Formula	Symmetry	Method	Remark	Result
manganese cobalt gold germanide Mn₂CoAuGe₂	P6̄m2	PBE	not the ground state	total magnetic moment per formula unit 6.75 μB
vanadium oxide VO₃	P6₃22	SCAN	doubtful: the run may have ended in a false, metastable or unconverged electronic or spin state	net moment per formula unit 0.00 μB
titanium zirconium vanadium sulfide TiZrVS₆	P3m1	LDA	another spin order may be lower	magnetic moment 0.98 μB per formula unit
lanthanum iridium germanide La₃Ir₄Ge₄	Immm	r2SCAN+rVV10	-	total spin moment per formula unit 0.00 μB
calcium gadolinium zirconium sulfide Ca₃Gd₁₀Zr₃S₂₄	P2/m	r2SCAN	the magnetic order is undecided	magnetic moment per formula unit 0.00 μB
GaMoO4	C2/m	r2SCAN+U+rVV10	-	net magnetic moment per formula unit 0.00 μB
MgMnO2	Cm	PBE	not the ground state	total magnetic moment 5.0 μB/formula unit
francium copper chloride Fr₂CuCl₅	P4/mmm	r2SCAN	another spin order may be lower	net magnetic moment per formula unit 1.14 μB
MgRu intermetallic	P4/nmm	r2SCAN	-	magnetic moment 0.00 μB per formula unit
TiNb₄MoAl₂ intermetallic	P4̄m2	r2SCAN	-	total magnetic moment 0.00 μB/formula unit
cobalt iron chromium oxide CoFe₂CrO₆	R3	HSE06	-	net moment per formula unit 7.0 μB
yttrium gallium nitride Y₄GaN₃	P6₃/mmc	r2SCAN	-	magnetic moment 0.00 μB per formula unit